Computed values

According to LDA, the (001) surface of NpAs (Fm-3m) (5.7 Å film) has a DOS within ~0.2 eV of EF of 4.210 states/eV per atom, a spin polarization near the Fermi level of 93.48 % and a maximum spin magnetic moment on a single atom of 3.724 Bohr magnetons.
At the OFR2 level, rhombohedral Nb₃Mo₃AlSn (R3) shows a DOS within ~0.2 eV of EF of 0.680 states/eV per atom.
According to rev-vdW-DF2, MnP-type PdSi (110) (Pnma) (5.8 Å film) has a DOS within ~0.2 eV of EF of 0.446 states/eV per atom.
According to rev-vdW-DF2, hexagonal ZrSeTe (P6₃mc) has a DOS within ~0.2 eV of EF of 0.283 states/eV per atom.
According to PBEsol, rhombohedral Sr₂PtCu₃ (R3̄m) has a DOS within ~0.2 eV of EF of 0.513 states/eV per atom, a VRH shear modulus G of 22.46 GPa, a Hill Young's modulus EH of 61.50 GPa, a c11 of 96.58 GPa, a c12 of 67.29 GPa and a c13 of 63.03 GPa.
According to WC, tetragonal RhPd₄Ni₄ (I4/mmm) has a DOS within ~0.2 eV of EF of 1.407 states/eV per atom, a spin polarization near the Fermi level of -71.56 % and a maximum spin magnetic moment on a single atom of 0.939 Bohr magnetons.
According to HSE06, ZrNi6Al (P4/mmm) (at 4 GPa) has a DOS within ~0.2 eV of EF of 0.445 states/eV per atom.
According to r2SCAN, hexagonal MoReTe₄ (P6̄m2) has a DOS within ~0.2 eV of EF of 0.568 states/eV per atom.